Computed values

Task: estimate the r²SCAN with HSE06 band edges result for O on N's site in Ca2GeSiN4 (I-4).
Answer: E_ZPL (hole capture, initial charge -1) 2.86 eV, relaxation energy for hole capture in charge state -1 1.07 eV, average phonon energy for hole capture in charge state -1 55 meV, Huang–Rhys factor (lower bound) for hole capture in the -1 charge state 19.7, classical barrier for nonradiative hole capture in charge state -1 0.75 eV and peak emission energy E_em for hole capture at charge -1 (if radiative) 1.79 eV

Task: estimate the r²SCAN+U result for BaFe(PO4)2 (C2/m, No. 12).
Answer: rigidity modulus 35.8 GPa, elastic modulus 89.3 GPa, Poisson's coefficient ν 0.25, ρ 3.93 g/cc, hydrostatic bulk modulus 49.2 GPa and universal anisotropy index A^U 1.2